[r2SCAN meta-GGA] Li2PdF4 (space group P2_1/c): calculated Eg^dir = 1.11 eV